derived from G0W0@HSE06 predicts that ReSn4Na15O18F2 in P-1 has a widening of HSE06's gap by G0W0 of 1.39 eV.